First-principles data

r2SCAN meta-GGA predicts that Ti4NbRu5 in P4/mmm has a Ti 3d partial density of states at the Fermi level per eV per Ti atom of 0.27, a Nb 4d partial density of states at the Fermi level per eV per Nb atom of 0.99 and a Ru 4d partial density of states at the Fermi level per eV per Ru atom of 0.21.